Simulation summary

A (100) slab of mercury(II) selenide (space group Pmmn) (t_film = 4.3 Å) was studied in r2SCAN, where its surface ionisation energy equals 5.71 eV. In the lab, HgSe (F-43m) shows a surface ionisation energy of 5.8 eV (photoelectric threshold).

A (10-10) slab of AuAlS2 (space group P6_3/mmc) (AuS2 termination above 2 Al, from the bulk band edges) was studied in r2SCAN, where its surface ionisation energy equals 6.46 eV.

Within HSE06, the (110) surface of KSrRhH6 (space group F-43m) (8.1 Å film) is found to have a surface ionisation energy of 5.87 eV.

Within r2SCAN, the (001) surface of GdB3O6 (space group C2/c) is found to have a surface ionisation energy of 6.74 eV.

Within HSE06, a (31-2) slab of Sr5SeS4 (space group C2/m) (Sr5SeS4 termination above Sr5SeS4, from the bulk band edges) is found to have a surface ionisation energy of 5.10 eV.

Within r2SCAN+rVV10, a (01-1) slab of CdC12N2H10Br2 (space group P-1) (H termination above Br, from the bulk band edges) is found to have a surface ionisation energy of 5.95 eV.

Within r2SCAN, a (110) slab of La3InO6 (space group Cmc2_1) (O termination above La, from the bulk band edges) is found to have a surface ionisation energy of 5.19 eV.

Within r2SCAN, a (10-11) slab of Ba4IrO6 (space group R-3c) (a half layer of O termination above a half layer of Ir, a half layer of O and Ba, from the bulk band edges) is found to have a surface ionisation energy of 3.22 eV.